DFT results

β-Y₂Si₂O₇, neutral V_Y, under yttrium-rich conditions; r2SCAN meta-GGA; unrelaxed formation energy: 17.02 eV; change of net moment: 3 μB